We ran r2SCAN on orthorhombic CrCo3 intermetallic (Pmmn) and found that its shortest Co–Co distance is 2.46 Å and its minimum chromium–cobalt bond distance d_min is 2.50 Å. When tetragonal barium zirconium oxide Ba3Zr2O7 (I4/mmm) is calculated with r2SCAN, the maximum directional lattice thermal conductivity at 300 K from the Boltzmann transport equation with r2SCAN is 3.71 W/(m·K). When tetragonal MnFe2Co intermetallic (I4/mmm) is calculated with r²SCAN+SOC, the magnetocrystalline anisotropy energy per unit volume is 2.10 MJ/m³, the μ₀H_a is 7.7 T, the magnetic hardness parameter κ is 2.37, the upper limit of the energy product is 94 kJ/m³ and the spin part of the magnetisation is 0.69 T. We ran r²SCAN with HSE06 band edges on a Cl substitutional on O in monoclinic NaBS2O8 (P2/c) (site 4g at 0.16 0.15 0.99, in the growth that favours it most) (remark: further charges may be stable) and found that its charge-state +1 formation energy (EF at the VB maximum) is -0.76 eV, its charge-state 0 formation energy (EF at the VB maximum) is 3.00 eV and its charge-state -1 formation energy (EF at the VB maximum) is 6.76 eV. We ran r²SCAN+D3(BJ) on stibnite Sb2S3 (Pnma) and found that its calculated band gap Eg is 1.47 eV. Experimentally, Sb2S3 (Pnma) has a band gap of 1.7 eV (0 K). We ran r2SCAN on trigonal rubidium cobalt zinc hydride RbCoZnH6 (P312) and found that its ΔEf is -0.15 eV/atom. We ran r²SCAN+U on orthorhombic magnesium gallium molybdenum oxide MgGaMoO4 (Imma) (at 300 K) and found that its lattice contribution to the thermal conductivity parallel to a is 32 W/(m·K), its b-axis lattice thermal conductivity is 32 W/(m·K) and its lattice thermal conductivity along the c axis is 29 W/(m·K). We ran r2SCAN on YSc2Ru3 (P4/mmm) and found that its unscreened free-electron (Drude) plasma energy is 6.86 eV, its minimum principal-axis bare plasma energy ħω_p,min is 6.43 eV, its lowest plasmon frequency is 11.25 eV, its αs (opaque sample) is 39 %, its daylight transmittance of a 10 nm film is 34 % and its spectral width of the indefinite-permittivity range is 0.00 eV. We ran SevenNet-0 (machine-learned potential) on tetragonal potassium calcium tantalum oxide K2CaTa2O7 (I4/mmm) and found that its ΔEf is -2.76 eV/atom. We ran r²SCAN+SOC on the (010) monoclinic zirconium molybdenum silicide Zr2Mo3Si4 surface (P2_1/c) (10.1 Å film) and found that its N(E) within ~0.2 eV of EF is 0.535 states/eV per atom. We ran r2SCAN on CaLaMgGa (F-43m) and found that its volume-specific absorption cross-section σ_abs/V of a small sphere in H₂O (400–700 nm) is 20 μm²/μm³ and its volume-specific absorption cross-section σ_abs/V of a small sphere in H₂O (700–1350 nm) is 5.4 μm²/μm³. We ran r2SCAN on orthorhombic LaRhCuAl5 intermetallic (Imm2) and found that its Drude plasma frequency is 4.59 eV, its √⟨v_F²⟩ is 6.78 ×10⁵ m/s, its ρ·λ is 16.6 ×10⁻¹⁶ Ω m², its minimum unscreened plasma frequency is 4.13 eV, its largest intraband plasma frequency is 4.98 eV and its best-axis ρλ is 13.2 ×10⁻¹⁶ Ω m². We ran HSE06 on an Al-site vacancy in monoclinic Y4Al2O9 (site 4e at 0.09 0.68 0.38) (remark: further charges may be stable) and found that its acceptor ionization energy (0/1−) is 2.21 eV, its trap depth Ec − Et (0/1−) is 3.91 eV, its trap level Et − Ev (1−/3−) is 2.70 eV and its trap depth Ec − Et (1−/3−) is 3.42 eV. We ran r2SCAN on orthorhombic ZrSSe (Pnma) and found that its unit-cell parameter a is 9.830 Å, its lattice parameter b is 3.933 Å, its unit-cell edge length c is 6.798 Å, its D_calc is 5.111 g cm⁻³ and its average nearest-neighbor distance is 2.646 Å. We ran r2SCAN on Cs3Rb2OsO6 (C2/m) and found that its valence-band effective DOS at 300 K is 4.2e+20 cm⁻³, its energy offset ΔE to the next same-spin valence band is 1.70 eV and its energy separation between the spin-up and spin-down valence-band maxima is 1.48 eV. When the (101) tetragonal MnFe4B2P surface (I4/mcm) (outermost layer P, subsurface Fe and, on the other side, outermost layer Fe, subsurface B) is calculated with r2SCAN, the average surface formation energy is 2.39 J m⁻² and the mean direction-averaged surface stress (tensile positive) is 1.9 N/m. We ran PBEsol on Pb3S2Se (Cmc21) (on the lattice of Hg3S2Se) and found that its lowest zone-center optical phonon frequency (negative if imaginary) is 21.79 cm⁻¹. When rhombohedral Ca2AsI (R-3m) is calculated with r²SCAN+SOC, the relaxation-time-normalized electrical conductivity of the undoped crystal parallel to the a axis at 900 K is 0.00025 ×10¹⁸ per Ω m s and the σcc/τ at zero doping and T = 900 K is 0.00019 ×10¹⁸ per Ω m s. When monoclinic sodium bismuth magnesium oxide Na3BiMg2O6 (C2/m) is calculated with r2SCAN, the bulk modulus divided by modulus of rigidity is 1.44, the P-wave velocity VP is 6.14 km s⁻¹, the vt is 3.69 km s⁻¹, the average sound velocity is 4.08 km s⁻¹, the ΘD is 538 K and the κph,min is 1.5 W/(m·K). We ran r²SCAN+rVV10 on triclinic C10H8N2O2S2Sn (P-1) and found that its electron occupation of the 5p subshell per tin atom is 1.4, its Sn 5p-band center vs. VBM (occupied states) is -2.48 eV, its electron occupation of the 2p subshell per carbon atom is 2.6, its C 2p-band center vs. VBM (occupied states) is -5.34 eV, its electron occupation of the 2p subshell per oxygen atom is 4.5 and its O 2p-band center vs. VBM (occupied states) is -3.62 eV. When hexagonal Y4InC2S (P-6m2) is calculated with r2SCAN, the mean imaginary dielectric constant ε₂ due to interband transitions at wavelengths of 800 to 2500 nm is 12. We ran r²SCAN+rVV10 with HSE06 band edges on interstitial H in cubic Cs2GeCl6 (Fm-3m) and found that its zero-phonon line (ZPL) for hole capture at q = 0 is 2.65 eV, its lattice reorganization energy λ (h⁺ capture, initial q = 0) is 1.08 eV, its ⟨ħω⟩ (h⁺ capture, initial q = 0) is 40 meV, its lower-bound estimate of the Huang–Rhys parameter S for hole trapping in charge state 0 is 26.8, its classical NMP hole-capture barrier (initial charge state 0) is 0.58 eV and its luminescence peak if a centre of charge 0 captures a hole radiatively is 1.58 eV. We ran r²SCAN+rVV10 on tetragonal vanadium telluride VTe (P4/nmm) and found that its ΔEf is -0.33 eV/atom. When tetragonal francium gallium oxide FrGaO2 (I-42d) is calculated with TASK, the calculated Eg (direct) is 4.807 eV.